Computed values

According to r2SCAN meta-GGA, tetragonal Sc₅Se₄S (No. 87) has a daylight through a 10 nm film of 70 %, a width of hyperbolic range of 0.00 eV and a mean interband ε2 from 800 to 2500 nm of 30.

According to r2SCAN meta-GGA, orthorhombic Ba₂CaBiO₅ (No. 36) has a daylight through a 10 nm film of 92 %, a width of hyperbolic range of 0.77 eV and a mean interband ε2 from 800 to 2500 nm of 0.29.